Calculations on monoclinic MgFe<sub>3</sub>Si<sub>2</sub>O<sub>8</sub> in No. 12 with PBE+U yield a volume of the conventional unit cell of 315.0 Å³ and a number of atoms in the cell of 28.
Calculations on rhombohedral Na<sub>3</sub>MnCr<sub>3</sub>Se<sub>8</sub> in No. 166 with r²SCAN yield a unit cell volume (hexagonal axes) of 981.4 Å³ and a number of atoms in the cell of 45.
Calculations on trigonal In<sub>4</sub>NAs<sub>3</sub> in No. 156 with HSE06 yield a unit cell volume of 199.8 Å³ and a number of atoms in the cell of 8.
With r2SCAN+D3(BJ), we obtain for chalcopyrite AIS a conventional cell volume of 387.6 Å³ and a number of atoms in the cell of 16.
With MS-B86bl, we obtain for trigonal Hf<sub>3</sub>ZrSi<sub>2</sub>Te<sub>2</sub> in No. 156 a conventional cell volume of 171.6 Å³ and a number of formula units Z of 1.
Calculations on tetragonal TiWNiCu in No. 99 with PBEsol yield a volume of the conventional unit cell of 53.02 Å³, a number of atoms in the cell of 4 and a volume per atom of 13.26 Å³.
Calculations on monoclinic Gd<sub>3</sub>BiO<sub>6</sub> in No. 12 with r²SCAN yield a volume of the conventional unit cell (Z = 12) of 1778 Å³ and a volume per atom of 14.82 Å³.
Calculations on orthorhombic Sn<sub>2</sub>CGe in No. 42 with r²SCAN yield a unit-cell volume of 403.3 Å³ and a number of formula units Z of 4.
With r2SCAN+U, we obtain for NaFeTi3O8 in Cm a conventional cell volume of 291.2 Å³ and a number of formula units Z of 2.
With r²SCAN, we obtain for Al3PAs2 in C2/m a conventional cell volume (Z = 2) of 209.6 Å³.
Calculations on vacancy-ordered double perovskite Rb<sub>2</sub>MoCl<sub>6</sub> with r²SCAN yield a volume of the conventional unit cell of 999.6 Å³ and a number of formula units Z of 4.
With r2SCAN+rVV10, we obtain for tetragonal ThSi<sub>2</sub> (thorium disilicide) in No. 141 a volume of the unit cell of 244.4 Å³, a number of atoms in the cell of 12 and a volume per atom of 20.37 Å³.
Calculations on triclinic Cu<sub>5</sub>BO<sub>3</sub>Se in No. 1 with r2SCAN+rVV10 yield a unit cell volume of 1054 Å³ and a number of atoms in the cell of 80.
Calculations on Zr2SiGe in Immm with PET-OMAD-S (machine-learned potential) yield a unit cell volume (8 atoms) of 144.4 Å³ and a volume per atom of 18.05 Å³.
Calculations on orthorhombic CsPbI<sub>2</sub>Br in No. 62 with BLYP yield a unit cell volume of 1020 Å³, a number of atoms in the cell of 20 and a volume per atom of 50.99 Å³.
With PET-OMAD-S (machine-learned potential), we obtain for NbPt5Zn2 in I4/mmm a unit cell volume (Z = 2) of 235.2 Å³.
Calculations on tetragonal HfPdZn<sub>4</sub> in No. 123 with r²SCAN yield a unit-cell volume of 91.08 Å³ and a number of atoms in the cell of 6.
Calculations on tetragonal AgZn<sub>2</sub>GaSe<sub>4</sub> in No. 121 with PBEsol yield a unit cell volume of 372.7 Å³ and a number of formula units Z of 2.
With r²SCAN, we obtain for cubic MgFe<sub>4</sub>P<sub>12</sub> in No. 204 a volume of the unit cell of 466.8 Å³ and a number of atoms in the cell of 34.
Calculations on rock-salt gallium(III) phosphide in No. 225 with CHGNet 0.3.0 (machine-learned potential) yield a conventional cell volume of 137.2 Å³, a number of formula units Z of 4 and a volume per atom of 17.15 Å³.
Calculations on TbCuSi2 in Cmcm with r²SCAN yield a cell volume (Z = 4) of 269.3 Å³.
Calculations on rhombohedral Ca<sub>2</sub>Co<sub>3</sub>Cd in No. 166 with PBEsol yield a cell volume (hexagonal axes) of 304.2 Å³ and a number of atoms in the cell of 18.
Calculations on Ca4ScGa5O13 in I-4 with r²SCAN (remark: doubtful: the cells may differ in a second way, such as a distortion that only some of them made, so their differences needn't come from the stated change) yield a cell volume of 705.1 Å³ and a number of formula units Z of 2.
With LDA, we obtain for triclinic ordered Cs<sub>0.5</sub>K<sub>0.5</sub>SbS<sub>0.5</sub>Se<sub>1.5</sub> in No. 1 a cell volume V of 266.2 Å³ and a number of atoms in the cell of 8.
With MACE-MPA-0 (machine-learned potential), we obtain for orthorhombic GeSe<sub>2</sub> (germanium diselenide) in No. 60 (remark: doubtful: it relaxed to a cell whose proportions differ from the given one's by over 8%) a unit cell volume of 306.4 Å³, a number of atoms in the cell of 12 and a volume per atom of 25.54 Å³.
With PBEsol, we obtain for hexagonal Mg<sub>3</sub>AlB<sub>8</sub> in No. 191 a volume of the conventional unit cell (Z = 1) of 110.3 Å³.
With r²SCAN, we obtain for monoclinic FeNiP<sub>4</sub> in No. 10 a unit cell volume of 79.56 Å³ and a number of formula units Z of 1.
Calculations on rhombohedral KInO<sub>2</sub> in No. 166 with optPBE-vdW yield a cell volume V (hexagonal axes) of 211.0 Å³, a number of atoms in the cell of 12 and a volume per atom of 17.58 Å³.
With r2SCAN+U, we obtain for trigonal BaCaNiF<sub>6</sub> in No. 163 a volume of the unit cell (18 atoms) of 302.4 Å³.
With LAK, we obtain for tetragonal ordered Sr<sub>0.5</sub>Ca<sub>0.5</sub>ZrO<sub>3</sub> in No. 123 a unit cell volume (10 atoms) of 143.8 Å³.
Calculations on ZnGaAsPo in P63mc with r²SCAN yield a volume of the unit cell (8 atoms) of 215.5 Å³.
Calculations on Mg2Cd2Se3Te in C2 with PBEsol yield a unit cell volume of 458.9 Å³, a number of formula units Z of 2 and a volume per atom of 28.68 Å³.